Computed values

According to r²SCAN with HSE06 band edges, a V_Mg center in cubic ordered Mg0.125Zn0.875Se in F-43m (remark: further charges may be stable) has a number of singly occupied orbitals in the +2 charge state of 0.00, a number of singly occupied orbitals in the -1 charge state of 1 and a number of singly occupied orbitals in the -2 charge state of 0.00.
According to r²SCAN with HSE06 band edges, a Bi_Pb center in palmierite (potassium lead sulfate) (remark: further charges may be stable) has a number of singly occupied orbitals in the +1 charge state of 0.00, a number of singly occupied orbitals in the 0 charge state of 1 and a number of singly occupied orbitals in the -1 charge state of 2.
According to r²SCAN with HSE06 band edges, a Mg_Ti center in karrooite (magnesium dititanate) in Cmcm has a number of singly occupied orbitals in the +1 charge state of 1, a number of singly occupied orbitals in the 0 charge state of 0.00 and a number of singly occupied orbitals in the -2 charge state of 0.00.
At the r²SCAN with HSE06 band edges level, N on O's site in Ba2InNbO6 in Fm-3m (remark: further charges may be stable) shows a number of singly occupied orbitals in the +2 charge state of 1, a number of singly occupied orbitals in the 0 charge state of 1 and a number of singly occupied orbitals in the -1 charge state of 0.00.
At the r²SCAN+rVV10 with HSE06 band edges level, interstitial Bi in BaMg5Bi4 in P-3m1 shows a number of singly occupied orbitals in the +1 charge state of 0.00 and a number of singly occupied orbitals in the 0 charge state of 1.
At the r²SCAN with HSE06 band edges level, a V_Rh center in orthorhombic lanthanum rhodate (remark: further charges may be stable) shows a number of singly occupied orbitals in the -2 charge state of 1 and a number of singly occupied orbitals in the -3 charge state of 0.00.
At the r²SCAN+rVV10 with HSE06 band edges level, a S_i center in monoclinic HgCd2S3 in Cc shows a number of singly occupied orbitals in the +2 charge state of 0.00, a number of singly occupied orbitals in the +1 charge state of 1 and a number of singly occupied orbitals in the 0 charge state of 0.00.
At the r²SCAN with HSE06 band edges level, a V_Ti center in monoclinic ordered Zr0.5Ti0.5O2 in P2/c shows a number of singly occupied orbitals in the +4 charge state of 2, a number of singly occupied orbitals in the +2 charge state of 0.00, a number of singly occupied orbitals in the +1 charge state of 1, a number of singly occupied orbitals in the 0 charge state of 0.00 and a number of singly occupied orbitals in the -4 charge state of 0.00.
At the r²SCAN+rVV10 with HSE06 band edges level, a Sn_In center in orthorhombic InGaS3 in Cmc2_1 shows a number of singly occupied orbitals in the +1 charge state of 0.00, a number of singly occupied orbitals in the 0 charge state of 1 and a number of singly occupied orbitals in the -1 charge state of 0.00.
According to r²SCAN with HSE06 band edges, a La_i center in high-temperature La2WO6 (remark: further charges may be stable) has a number of singly occupied orbitals in the +3 charge state of 0.00 and a number of singly occupied orbitals in the +2 charge state of 1.
At the r²SCAN with HSE06 band edges level, a N_O center in triclinic Al17O21N3 in P1 (site 1a: 0.15 0.9 0.17) (remark: further charges may be stable) shows a number of singly occupied orbitals in the 0 charge state of 1 and a number of singly occupied orbitals in the -1 charge state of 0.00.
According to r²SCAN with HSE06 band edges, a Co_Zn center in ZnSc2O4 spinel (remark: further charges may be stable) has a number of singly occupied orbitals in the +2 charge state of 5, a number of singly occupied orbitals in the +1 charge state of 4, a number of singly occupied orbitals in the 0 charge state of 3 and a number of singly occupied orbitals in the -1 charge state of 2.